With r²SCAN, we obtain for orthorhombic TiMoN2 [Pmmn] a unit-cell volume (Z = 2) of 77.26 Å³.

Calculations on Sn2CGe [P3m1] with PBEsol yield a unit-cell volume of 86.95 Å³ and a number of formula units Z of 1.

Calculations on orthorhombic CuMgFeO3 [Pbca] with r2SCAN+U yield a unit-cell volume of 517.4 Å³ and a number of formula units Z of 8.

Calculations on trigonal MgPbSnSe3 [P3m1] with BLYP yield a unit-cell volume of 170.6 Å³ and a number of formula units Z of 1.

Calculations on rhombohedral Li2MnWO6 [R3] with r2SCAN+U yield a unit-cell volume (hexagonal axes) of 283.5 Å³ and a number of atoms in the cell of 30.

With r²SCAN, we obtain for cubic Ag3Sn2Ge3As6 [I-43m] a unit-cell volume (Z = 4) of 1289 Å³.

With PBEsol, we obtain for monoclinic Sn5C2Ge3 [Cm] a unit-cell volume (20 atoms) of 454.4 Å³ and a volume per atom of 22.72 Å³.

Calculations on tetragonal SrNi2As2 [P4/nmm] with SevenNet-l3i5 (machine-learned potential) yield a unit-cell volume of 176.3 Å³ and a number of atoms in the cell of 10.

Calculations on hexagonal La2O3 [P-3m1] with PET-OMat-S (machine-learned potential) yield a unit-cell volume (Z = 1) of 82.94 Å³ and a volume per atom of 16.59 Å³.

With r²SCAN, we obtain for SiSb [P6/mmm] a unit-cell volume of 45.23 Å³ and a number of formula units Z of 1.

Calculations on CsZnCl3 [Amm2] with r2SCAN+rVV10 yield a unit-cell volume (Z = 2) of 278.4 Å³ and a volume per atom of 27.84 Å³.

Calculations on monoclinic Lu2Ti2O7 [C2/m] with SevenNet-0+D3(BJ) (machine-learned potential) yield a unit-cell volume of 310.2 Å³, a number of atoms in the cell of 22 and a volume per atom of 14.10 Å³.

Calculations on monoclinic Cu2GeSe3 [Cc] with PBEsol yield a unit-cell volume of 510.7 Å³ and a number of formula units Z of 4.

With SevenNet-0 (machine-learned potential), we obtain for orthorhombic Ca2CdTe2S [Immm] a unit-cell volume (Z = 2) of 347.6 Å³.

Calculations on InPbI3 [Cmcm] with PBEsol yield a unit-cell volume (20 atoms) of 782.9 Å³ and a volume per atom of 39.14 Å³.

Calculations on rock-salt TaC [Fm-3m] with WC yield a unit-cell volume of 87.97 Å³, a number of atoms in the cell of 8 and a volume per atom of 11.00 Å³.

Calculations on GdH3 [P63/mmc] with r²SCAN yield a unit-cell volume (Z = 2) of 80.32 Å³.

Calculations on orthorhombic ScCuIn2 [Cmcm] with r²SCAN yield a unit-cell volume of 315.4 Å³ and a number of formula units Z of 4.

With r2SCAN+U+rVV10, we obtain for triclinic TlCoFe2Br8 [P1] a unit-cell volume of 362.2 Å³ and a number of atoms in the cell of 12.

Calculations on rhombohedral LiSc2BiO6 [R3] with MACE-MPA-0+D3(BJ) (machine-learned potential) yield a unit-cell volume (hexagonal axes, 30 atoms) of 368.7 Å³.

With MACE-MPA-0+D3(BJ) (machine-learned potential), we obtain for AgNCO [Cmcm] a unit-cell volume (Z = 4) of 248.5 Å³.

With r2SCANh, we obtain for trigonal LiCr(TeO3)2 [P3] a unit-cell volume (10 atoms) of 136.5 Å³.

With r²SCAN, we obtain for monoclinic Na2ZnSn4Ge [Cc] a unit-cell volume (32 atoms) of 853.1 Å³ and a volume per atom of 26.66 Å³.

With r²SCAN, we obtain for sulvanite Cu3NbSe4 a unit-cell volume of 181.6 Å³ and a number of formula units Z of 1.

Calculations on tetragonal LaRu2P2 [I4/mmm] with r²SCAN yield a unit-cell volume (Z = 2) of 177.7 Å³ and a volume per atom of 17.77 Å³.

With r²SCAN, we obtain for tetragonal BeZnSe2 [P-4m2] a unit-cell volume (Z = 1) of 79.58 Å³.

With PET-OMat-S (machine-learned potential), we obtain for orthorhombic VWAgPt [Pmmm] a unit-cell volume (Z = 1) of 61.47 Å³.

Calculations on BaCaSi [P4/nmm] with rev-vdW-DF2 yield a unit-cell volume (Z = 2) of 195.8 Å³.

Calculations on HfTi3P4 [P3m1] with r²SCAN yield a unit-cell volume of 129.0 Å³, a number of formula units Z of 1 and a volume per atom of 16.12 Å³.

Calculations on orthorhombic Li2AgIrF8 [Cmmm] with r²SCAN yield a unit-cell volume of 290.2 Å³ and a number of atoms in the cell of 24.

Calculations on tetragonal V3NbFe2 [P4/mmm] with LDA yield a unit-cell volume of 74.84 Å³ and a number of atoms in the cell of 6.

Calculations on rock-salt SrO [Fm-3m] with rigid-ion Morse (force field) yield a unit-cell volume of 136.2 Å³ and a number of formula units Z of 4.